When La2Pd5Ge (I4mm) is calculated with r²SCAN, the average Bader volume per La atom is 20.3 Å³, the average Bader volume per Pd atom is 20.4 Å³ and the average Bader volume per Ge atom is 19.5 Å³.